At the r2SCAN level, B1 dysprosium arsenide shows an elastic constant (C11) of 200 GPa, an elastic constant (C12) of 25.9 GPa and an elastic constant (C44) of 46.0 GPa.